r²SCAN+rVV10, harmonic run on BiSbS2Cl2 (Pmc21) finished: first phonon band gap edge ratio from r2SCAN (upper/lower, 1 when there is no gap) = 1.05, zero-point energy E_ZP from r2SCAN phonons = 29.5 meV/atom, vib. entropy (298 K, r2SCAN) = 225.0 J/(mol K), constant-volume heat capacity at 298 K (r2SCAN, harmonic approximation) = 141.0 J/(mol K)
r²SCAN, harmonic run on Li3Sn (#225) finished: first phonon band gap edge ratio from r2SCAN (upper/lower, 1 when there is no gap) = 1.86, zero-point energy E_ZP from r2SCAN phonons = 44.5 meV/atom, vib. entropy (298 K, r2SCAN) = 109.2 J/(mol K)
r²SCAN, harmonic run on YSiH (Cmcm), element: H finished: first phonon band gap edge ratio from r2SCAN (upper/lower, 1 when there is no gap) = 1.04, zero-point energy E_ZP from r2SCAN phonons = 83.7 meV/atom, vib. entropy (298 K, r2SCAN) = 57.0 J/(mol K), r2SCAN H-projected mean phonon frequency ⟨ω⟩ = 912 cm-1, ⟨F⟩_H (r²SCAN) = 50 N/m, square root of the one-axis MSD of hydrogen atoms at 0 K calculated with the r²SCAN functional = 0.1365 Å
r²SCAN+rVV10, harmonic run on RbScF4 (#36) finished: first phonon band gap edge ratio from r2SCAN (upper/lower, 1 when there is no gap) = 1, zero-point energy E_ZP from r2SCAN phonons = 44.8 meV/atom, vib. entropy (298 K, r2SCAN) = 176.4 J/(mol K)
r²SCAN+rVV10, harmonic run on KOH·2H2O (#107) finished: first phonon band gap edge ratio from r2SCAN (upper/lower, 1 when there is no gap) = 1.32, zero-point energy E_ZP from r2SCAN phonons = 195.3 meV/atom, vib. entropy (298 K, r2SCAN) = 150.3 J/(mol K), constant-volume heat capacity at 298 K (r2SCAN, harmonic approximation) = 113.4 J/(mol K); vs measured: KOH(H2O)2 (phase not stated): standard entropy 151 J/(mol K)
r²SCAN+rVV10, harmonic run on Zr5Ti9S28 (P2/m) finished: first phonon band gap edge ratio from r2SCAN (upper/lower, 1 when there is no gap) = 1, zero-point energy E_ZP from r2SCAN phonons = 42.3 meV/atom, vib. entropy (298 K, r2SCAN) = 1138 J/(mol K)
r²SCAN, harmonic run on NaTlS2 (P63/mmc), element: Na finished: first phonon band gap edge ratio from r2SCAN (upper/lower, 1 when there is no gap) = 1, zero-point energy E_ZP from r2SCAN phonons = 27.1 meV/atom, vib. entropy (298 K, r2SCAN) = 150.8 J/(mol K), r2SCAN Na-projected mean phonon frequency ⟨ω⟩ = 133 cm-1, ⟨F⟩_Na (r²SCAN) = 25 N/m, square root of the one-axis MSD of sodium atoms at 0 K calculated with the r²SCAN functional = 0.0764 Å
r²SCAN, harmonic run on TiRh8Cu3Sn4 (#221), element: Sn finished: first phonon band gap edge ratio from r2SCAN (upper/lower, 1 when there is no gap) = 1, zero-point energy E_ZP from r2SCAN phonons = 29.0 meV/atom, vib. entropy (298 K, r2SCAN) = 547 J/(mol K), r2SCAN Sn-projected mean phonon frequency ⟨ω⟩ = 159 cm-1, ⟨F⟩_Sn (r²SCAN) = 199 N/m, square root of the one-axis MSD of tin atoms at 0 K calculated with the r²SCAN functional = 0.0329 Å
r²SCAN, harmonic run on NaLiMoO4 (P4122), element: Li finished: first phonon band gap edge ratio from r2SCAN (upper/lower, 1 when there is no gap) = 1.74, zero-point energy E_ZP from r2SCAN phonons = 67.0 meV/atom, vib. entropy (298 K, r2SCAN) = 145.6 J/(mol K), r2SCAN Li-projected mean phonon frequency ⟨ω⟩ = 263 cm-1, ⟨F⟩_Li (r²SCAN) = 32 N/m, square root of the one-axis MSD of lithium atoms at 0 K calculated with the r²SCAN functional = 0.1028 Å
r²SCAN, harmonic run on SrF2 (#189) finished: first phonon band gap edge ratio from r2SCAN (upper/lower, 1 when there is no gap) = 1, zero-point energy E_ZP from r2SCAN phonons = 39.5 meV/atom, vib. entropy (298 K, r2SCAN) = 84.6 J/(mol K); vs measured: SrF2 (Fm-3m): standard entropy 82.1 J/(mol K) (298 K)
r²SCAN, harmonic run on Na3AgBr4 (#221), element: Ag, at: R finished: first phonon band gap edge ratio from r2SCAN (upper/lower, 1 when there is no gap) = 1.11, zero-point energy E_ZP from r2SCAN phonons = 19.5 meV/atom, vib. entropy (298 K, r2SCAN) = 362.4 J/(mol K), constant-volume heat capacity at 298 K (r2SCAN, harmonic approximation) = 194.4 J/(mol K), frequency of the softest phonon at R from r2SCAN DFT (negative if the mode is unstable) = 17 cm-1, r2SCAN Ag-projected mean phonon frequency ⟨ω⟩ = 54 cm-1
r²SCAN+rVV10, harmonic run on HfTe (P-6m2), element: Te finished: first phonon band gap edge ratio from r2SCAN (upper/lower, 1 when there is no gap) = 1, zero-point energy E_ZP from r2SCAN phonons = 25.1 meV/atom, vib. entropy (298 K, r2SCAN) = 75.4 J/(mol K), r2SCAN Te-projected mean phonon frequency ⟨ω⟩ = 150 cm-1, ⟨F⟩_Te (r²SCAN) = 182 N/m, square root of the one-axis MSD of tellurium atoms at 0 K calculated with the r²SCAN functional = 0.0316 Å
r²SCAN, harmonic run on double perovskite Sr2AlNbO6 finished: first phonon band gap edge ratio from r2SCAN (upper/lower, 1 when there is no gap) = 1.17, zero-point energy E_ZP from r2SCAN phonons = 65.3 meV/atom, vib. entropy (298 K, r2SCAN) = 199 J/(mol K), ω_tilt of the octahedra in r2SCAN (< 0 if imaginary) = 44 cm-1
r²SCAN, harmonic run on Sr2HgF6 (#189) finished: first phonon band gap edge ratio from r2SCAN (upper/lower, 1 when there is no gap) = 1, zero-point energy E_ZP from r2SCAN phonons = 38.0 meV/atom, vib. entropy (298 K, r2SCAN) = 266.4 J/(mol K)
harmonic phonons (r²SCAN, with PBE+U+D3's Born charges) run on TlCrF3 (#140) finished: first phonon band gap edge ratio from r2SCAN (upper/lower, 1 when there is no gap) = 1.09, zero-point energy E_ZP from r2SCAN phonons = 35.5 meV/atom, vib. entropy (298 K, r2SCAN) = 181.0 J/(mol K), constant-volume heat capacity at 298 K (r2SCAN, harmonic approximation) = 113.0 J/(mol K)
r²SCAN+rVV10, harmonic run on Cs4BaI6 (#123) finished: first phonon band gap edge ratio from r2SCAN (upper/lower, 1 when there is no gap) = 1, zero-point energy E_ZP from r2SCAN phonons = 10.7 meV/atom, vib. entropy (298 K, r2SCAN) = 640 J/(mol K)
r²SCAN+rVV10, harmonic run on K2Ag2ZrTe4 (#21) finished: first phonon band gap edge ratio from r2SCAN (upper/lower, 1 when there is no gap) = 1.18, zero-point energy E_ZP from r2SCAN phonons = 18.7 meV/atom, vib. entropy (298 K, r2SCAN) = 427.5 J/(mol K)
r²SCAN, harmonic run on Sr3BiN (#221), element: Sr finished: first phonon band gap edge ratio from r2SCAN (upper/lower, 1 when there is no gap) = 1.1, zero-point energy E_ZP from r2SCAN phonons = 26.4 meV/atom, vib. entropy (298 K, r2SCAN) = 202.5 J/(mol K), constant-volume heat capacity at 298 K (r2SCAN, harmonic approximation) = 118.0 J/(mol K), r2SCAN Sr-projected mean phonon frequency ⟨ω⟩ = 109 cm-1, square root of the one-axis MSD of strontium atoms at 298 K calculated with the r²SCAN functional = 0.110 Å
r²SCAN, harmonic run on LiB (#194) finished: first phonon band gap edge ratio from r2SCAN (upper/lower, 1 when there is no gap) = 1, zero-point energy E_ZP from r2SCAN phonons = 85.5 meV/atom, vib. entropy (298 K, r2SCAN) = 29.0 J/(mol K)
r²SCAN+rVV10, harmonic run on Mg5N2TeCl2 (#139) finished: first phonon band gap edge ratio from r2SCAN (upper/lower, 1 when there is no gap) = 1, zero-point energy E_ZP from r2SCAN phonons = 50.2 meV/atom, vib. entropy (298 K, r2SCAN) = 247 J/(mol K)
r²SCAN, harmonic run on NaLaTe2 (#166), element: Na finished: first phonon band gap edge ratio from r2SCAN (upper/lower, 1 when there is no gap) = 1, zero-point energy E_ZP from r2SCAN phonons = 18.1 meV/atom, vib. entropy (298 K, r2SCAN) = 183.6 J/(mol K), r2SCAN Na-projected mean phonon frequency ⟨ω⟩ = 115 cm-1, ⟨F⟩_Na (r²SCAN) = 19 N/m, square root of the one-axis MSD of sodium atoms at 0 K calculated with the r²SCAN functional = 0.0819 Å
r²SCAN+rVV10, harmonic run on PbPo (#225) finished: first phonon band gap edge ratio from r2SCAN (upper/lower, 1 when there is no gap) = 1, zero-point energy E_ZP from r2SCAN phonons = 10.7 meV/atom, vib. entropy (298 K, r2SCAN) = 118.0 J/(mol K), constant-volume heat capacity at 298 K (r2SCAN, harmonic approximation) = 49.6 J/(mol K)
r²SCAN, harmonic run on NaBa3SbO6 (#167), element: Sb finished: first phonon band gap edge ratio from r2SCAN (upper/lower, 1 when there is no gap) = 1.04, zero-point energy E_ZP from r2SCAN phonons = 49.8 meV/atom, vib. entropy (298 K, r2SCAN) = 284 J/(mol K), r2SCAN Sb-projected mean phonon frequency ⟨ω⟩ = 234 cm-1, ⟨F⟩_Sb (r²SCAN) = 537 N/m, square root of the one-axis MSD of antimony atoms at 0 K calculated with the r²SCAN functional = 0.0296 Å
r²SCAN+rVV10, harmonic run on KGaGe (#194), element: K finished: first phonon band gap edge ratio from r2SCAN (upper/lower, 1 when there is no gap) = 1, zero-point energy E_ZP from r2SCAN phonons = 25.7 meV/atom, vib. entropy (298 K, r2SCAN) = 116.4 J/(mol K), r2SCAN K-projected mean phonon frequency ⟨ω⟩ = 109 cm-1, ⟨F⟩_K (r²SCAN) = 28 N/m, square root of the one-axis MSD of potassium atoms at 0 K calculated with the r²SCAN functional = 0.0649 Å